compound & space group & functional & remark & result \\
\hline
K$_{4}$MgZnSn$_{2}$ & C2/m & r2SCAN & - & energy offset between the first and second valence bands 0.36 eV \\
Sc$_{2}$Zr$_{5}$Al & Amm2 & r2SCAN & - & average volume per atom 22.6 Å3/atom \\
Ti$_{3}$NiIr$_{2}$Al$_{3}$ & P$\bar{6}$2m & r2SCAN & - & imaginary part of the interband dielectric function at 0.5 eV 6.1; imaginary part of the interband dielectric function at 0.75 eV 19; imaginary part of the interband dielectric function at 1 eV 45; imaginary part of the interband dielectric function at 1.25 eV 44; imaginary part of the interband dielectric function at 1.5 eV 37; imaginary part of the interband dielectric function at 2 eV 26 \\
CrHfO$_{5}$ & I2$_{1}$2$_{1}$2$_{1}$ & r2SCAN+rVV10 & - & total magnetic moment per atom 0.00 μ_B/atom \\
CoMn$_{2}$SiO$_{4}$ & Cm & r2SCAN+U and HSE06 & signs depend on the cell's orientation & piezoelectric coefficient d$_{11}$ 1.6 pC/N; piezoelectric coefficient d$_{12}$ -3.9 pC/N; piezoelectric coefficient d$_{13}$ 3.9 pC/N; piezoelectric coefficient d$_{15}$ 7.7 pC/N; piezoelectric coefficient d$_{24}$ 4.9 pC/N; piezoelectric coefficient d$_{26}$ 1.6 pC/N \\
Ti2Fe3Si & P63/mmc & r2SCAN & - & on-site magnetic moment m_Ti -0.83 μB; on-site magnetic moment m_Fe 2.14 μB \\
CeY$_{2}$PuO$_{8}$ & Pmmm & r2SCAN+U & - & energy above the ground-state hull 65 meV/atom; D$_{calc}$ 7.51 g cm⁻³ \\
Zr$_{2}$Si$_{2}$TeSe & P4mm & HSE06 & - & softest optical mode frequency at q = 0 (negative if unstable) 88.42 cm^-1 \\
Ba$_{2}$RhAuGe & P4/nmm & r2SCAN & - & mean Bader charge on barium atoms 1.19 e; mean Bader charge on rhodium atoms -0.61 e; mean Bader charge on gold atoms -1.41 e; mean Bader charge on germanium atoms -0.36 e \\
Ag5Au & Amm2 & r2SCAN & - & imaginary part of the interband dielectric function at 0.5 eV 52; imaginary part of the interband dielectric function at 0.75 eV 12; imaginary part of the interband dielectric function at 1 eV 4.8; imaginary part of the interband dielectric function at 1.25 eV 2.6; imaginary part of the interband dielectric function at 1.5 eV 2.5; imaginary part of the interband dielectric function at 2 eV 2.3 \\
P63/mmc Zn(0001) on R-3m SrUO4(01-12) & - & r2SCAN+rVV10 & - & minimum interfacial distance 1.99 Å; interface dipole potential 0.05 eV \\
1L-GeBi$_{2}$Te$_{4}$/1L-ZnPS$_{3}$ & - & r2SCAN+rVV10 & - & binding energy per unit area 13.44 meV/Å^2; interface dipole energy 0.045 eV \\